compound	space group	functional	result
ordered Hf0.5Zr0.5O2	P-4m2, tetragonal	PBE	unit cell volume (6 atoms) 68.62 Å³
tetragonal Ti6FeIr	I4/mmm, tetragonal	r2SCAN	unit cell volume 250.6 Å³; number of formula units Z 2